First-principles data

Ca2BiBr in R-3m by r2SCAN+rVV10 (remark: without LO-TO splitting) → highest Γ-point phonon frequency 203 1/cm
Th2O(AsO4)2 in C2/m by PBE → magnetization M 0.00 μ_B/atom
(11-20)-oriented ScGaO3 surface in R3c, 10.5 Å thick by SevenNet-0 (machine-learned potential) → surface energy per unit area 1.23 J m-2
TiN by PBEsol → K0 300 GPa [experiment: bulk modulus = 288 GPa (rock salt (B1))]
ReAl in P4/nmm by r2SCAN → ρph(300 K) along the most conductive axis 31.81 μΩ·cm, electrical resistivity anisotropy ratio (max/min) 1.29, phonon-limited resistivity at 77 K from the Ziman formula (r2SCAN) 4.77 μΩ·cm, r2SCAN phonon-limited TCR at 300 K 0.378 % per K, Drude relaxation time at 300 K (r2SCAN) 32.9 fs, r2SCAN plasma frequency 2.08 eV
rock-salt TaC, P = 4 GPa by revTPSS → DOS within ~0.2 eV of EF 0.303 states/eV per atom, Fermi velocity averaged over the Fermi surface 9.943 10⁵ m/s
GeF3 in R-3 by r2SCAN+rVV10 → mass density 4.16 g/cm^3, E_coh 4.13 eV atom⁻¹
Mn2FeCl7 in P-1 by r2SCAN+rVV10 (remark: the magnetic order is undecided) → highest magnetic moment on any atom 4.27 Bohr magnetons, magnetic polarization J 0.00 T, lowest energy among non-FM spin configurations, referenced to FM -151 meV per magnetic atom
LiTcO4 in P2/c, spin-unpolarized by r2SCAN → mass density 4.25 g/cm^3, E_coh 4.90 eV atom⁻¹
LaSF in P4/nmm, +1.5% biaxial strain in the (001) plane by PET-MAD-S 1.6 (machine-learned potential) → average lattice thermal conductivity at 300 K 3.830 W m⁻¹ K⁻¹, lattice contribution to the thermal conductivity normal to the c axis at 300 K 3.895 W m⁻¹ K⁻¹, c-axis lattice thermal conductivity at 300 K 3.702 W m⁻¹ K⁻¹, isotopically pure lattice thermal conductivity κ_pure at 300 K, averaged over x, y and z 3.835 W m⁻¹ K⁻¹
δ-TiH2 in Fm-3m by WC → DOS within ~0.2 eV of EF 0.565 states/eV per atom, Fermi velocity averaged over the Fermi surface 1.940 10⁵ m/s
NaInSn2Sb4 in I-4 by r2SCAN → mass density 4.89 g/cm^3